Simulation summary

According to DFT-r2SCAN, the lanthanum cerium vanadium nitride LaCeVN4 [Cmcm] has a ΔE_hull of 35 meV per atom, a cohesive energy Ec of 5.99 eV per atom, a N(EF) of 0.08 per eV per atom, a bare Sommerfeld coefficient of 1.33 mJ/(mol K²) and a mass per unit volume of 6.89 g cm⁻³. At the r²SCAN+rVV10 level, the barium lanthanum sulfide Ba5La3S8 [R-3m] shows a ΔE_hull of 33 meV per atom, a cohesive energy Ec of 5.45 eV per atom, a N(EF) of 0.36 per eV per atom, a bare Sommerfeld coefficient of 13.8 mJ/(mol K²) and a mass per unit volume of 4.83 g cm⁻³. According to PBEsol+DMFT, a (110) slab of cobalt platinum silicide CoPtSi [F-43m] (9.6 Å film) has an electronic heat capacity coefficient of 18.717 mJ/(mol K²). At the DFT-r2SCAN level, antifluorite Be2C shows a S_vib at 50 K of 0.0 J/(mol K), a S_vib at 100 K of 0.9 J/(mol K), a S_vib at 200 K of 7.5 J/(mol K), a S_vib at 298 K of 18.9 J/(mol K), a S_vib at 600 K of 54.6 J/(mol K) and a S_vib at 1000 K of 88.5 J/(mol K). In the lab, it shows a standard entropy of 3.9 cal/(mol K) (298 K). At the DFT-r2SCAN level, Hf2ZrIr2In3 [Amm2] shows a ΔE_hull of 0.0 meV per atom, a cohesive energy Ec of 5.69 eV per atom, a N(EF) of 0.31 per eV per atom, a bare Sommerfeld coefficient of 5.92 mJ/(mol K²), a mass per unit volume of 12.3 g cm⁻³ and a DFT+SOC formation energy of -0.706 eV per atom. According to PBEsol+DMFT, intermetallic RuSnPb7 [P-6] has an electronic heat capacity coefficient of 13.419 mJ/(mol K²). At the DFT-r2SCAN level, Ca5In4Ge [P4/mmm] shows a ΔE_hull of 61 meV per atom, a cohesive energy Ec of 2.96 eV per atom, a N(EF) of 0.42 per eV per atom, a bare Sommerfeld coefficient of 10.0 mJ/(mol K²) and a mass per unit volume of 4.45 g cm⁻³. According to DFT-r2SCAN, the scandium platinum arsenide ScPtAs [F-43m] has a ΔE_hull of 16 meV per atom, a cohesive energy Ec of 5.45 eV per atom, a N(EF) of 0.003 per eV per atom, a bare Sommerfeld coefficient of 0.024 mJ/(mol K²), a mass per unit volume of 9.08 g cm⁻³ and a DFT+SOC formation energy of -1.239 eV per atom. According to DFT-r2SCAN, Tm3Ni6Si2 [Im-3m] has a ΔE_hull of 0.0 meV per atom, a N(EF) of 0.26 per eV per atom, a bare Sommerfeld coefficient of 6.7 mJ/(mol K²) and a mass per unit volume of 9.47 g cm⁻³. At the r²SCAN, quasi-harmonic to first order, at constant pressure, with the electrons' part, if any level, the terbium boride TbB12 [Fm-3m] shows a Cp(300 K) from r2SCAN of 170 J/(mol K). At the DFT-r2SCAN level, intermetallic YPd4CuAl2 [R-3m] shows a ΔE_hull of 97 meV per atom, a cohesive energy Ec of 4.69 eV per atom, a N(EF) of 0.49 per eV per atom, a bare Sommerfeld coefficient of 9.28 mJ/(mol K²) and a mass per unit volume of 8.07 g cm⁻³. According to DFT-r2SCAN, TiHf3C2As2 [P3m1] has a ΔE_hull of 39 meV per atom, a cohesive energy Ec of 6.65 eV per atom, a N(EF) of 0.53 per eV per atom, a bare Sommerfeld coefficient of 10.00 mJ/(mol K²), a mass per unit volume of 10.32 g cm⁻³ and a DFT+SOC formation energy of -1.061 eV per atom.